Calculations on orthorhombic Cu2ZnSnSe2S2 in Fmm2 with r2SCAN yield a volume of the conventional unit cell of 684.5 Å³ and a number of atoms in the cell of 32. With AM05, we obtain for tetragonal Tl2TeBr6 in P4/mnc a unit cell volume (18 atoms) of 621.2 Å³ and a volume per atom of 34.51 Å³.